According to mBEEF, a Hf substitutional on Ta in K3Ta2BiO9 [P-3m1, trigonal] (substituted fraction x = 1/4) (remark: doubtful: the moment doesn't fit the electron count, so bands are partly filled on this k-mesh) has a M_tot per cell of 0.542 μ_B and a max. atomic spin moment m_s of 0.064 μ_B.
At the DFT-r2SCAN level, neutral interstitial Cu in barium metaniobate [C2/m, monoclinic] (27-atom host supercell) shows a M_tot per cell of 1 μ_B and a max. atomic spin moment m_s of 0.263 μ_B.